- tetragonal Co₂LiGe (cobalt lithium germanide) (space group P4/mmm): PBEsol+DMFT Sommerfeld coefficient γ 5.696 mJ/(mol K²)
- hexagonal Co-Ni compound CoNi₃ (space group P-6m2), biaxially strained by +1.5% in the (0001) plane, cell otherwise fixed: PBEsol+DMFT Sommerfeld coefficient γ 76.64 mJ/(mol K²)
- orthorhombic Nb-V-Tl compound Nb₃V₂Tl (space group Cmmm): PBEsol+DMFT Sommerfeld coefficient γ 18.126 mJ/(mol K²)
- Pd2AgSn (space group Fm-3m): PBEsol+DMFT Sommerfeld coefficient γ 3.268 mJ/(mol K²)
- tetragonal NiCoS₂ (nickel cobalt sulfide) (space group P-4m2), ε_[100] = +1.5%, uniaxial: PBEsol+DMFT Sommerfeld coefficient γ 15.372 mJ/(mol K²)
- Sr4NiPtZn2N2 (space group I4/mmm): PBEsol+DMFT Sommerfeld coefficient γ 13.94 mJ/(mol K²)
- monoclinic LaRhGe (lanthanum rhodium germanide) (space group C2/m), (001) facet, 5.2 Å thin film: PBEsol+DMFT Sommerfeld coefficient γ 6.240 mJ/(mol K²)
- tetragonal Ni₄InSn₂Sb (nickel indium tin antimonide) (space group I4/mmm): PBEsol+DMFT Sommerfeld coefficient γ 14.896 mJ/(mol K²)
- Nb6FeSb2 (space group P-62m): PBEsol+DMFT Sommerfeld coefficient γ 19.143 mJ/(mol K²)
- cubic Ta-Rh-Co-Zn compound TaRhCoZn (space group F-43m): PBEsol+DMFT Sommerfeld coefficient γ 12.972 mJ/(mol K²)
- HfTi2CrC4 (space group C2/m): PBEsol+DMFT Sommerfeld coefficient γ 21.024 mJ/(mol K²)
- Ni3ZnC (space group Pm-3m), -0.8% biaxial strain in the (001) plane: PBEsol+DMFT Sommerfeld coefficient γ 11.930 mJ/(mol K²)